{"compound": "NaCa2Lu2AsSe2S2", "space_group": "C2/m, No. 12", "system": "carriers: holes", "method": "HSE06", "hole mass mh along the lowest-mass direction with the HSE06 hybrid functional [m_e]": 0.24, "largest eigenvalue of the HSE06 hole effective mass tensor [m_e]": 1.92, "assured HSE06 hole DOS effective mass [m_e]": 0.74, "valence-band Nv*K* at the HSE06 level": 1.6, "assured valence-band Fermi surface complexity factor Nv*K* from HSE06": 1.6, "minimum same-k energy spacing between the topmost valence band and the next near the valence band maximum in HSE06 [eV]": 0.61}